thallium dysprosium sulfide (TlDyS₂) (R3̄m) by G₀W₀@r2SCAN (remark: 4f levels left out) => theoretical band gap by G0W0 2.56 eV
NaLiTe (Pnma) by G₀W₀@r2SCAN => theoretical band gap by G0W0 4.19 eV